DFT results

[r²SCAN+rVV10] C₁₉H₁₅BiO₄S (P1̄): electron occupation of the 1s subshell per hydrogen atom = 0.7, occupied H 1s band center relative to the valence band maximum = -6.15 eV, electron occupation of the 2p subshell per carbon atom = 2.8, occupied C 2p band center relative to the valence band maximum = -5.11 eV, electron occupation of the 6s subshell per bismuth atom = 1.8, occupied Bi 6s band center relative to the valence band maximum = -9.33 eV
[r2SCAN] ZrPd₄Sn (Cmmm): electron occupation of the 4d subshell per zirconium atom = 2.8, centre of gravity of the occupied Zr 4d states with respect to the Fermi energy = -2.80 eV, electron occupation of the 4d subshell per palladium atom = 9.3, centre of gravity of the occupied Pd 4d states with respect to the Fermi energy = -3.06 eV, electron occupation of the 5s subshell per tin atom = 1.3, centre of gravity of the occupied Sn 5s states with respect to the Fermi energy = -8.26 eV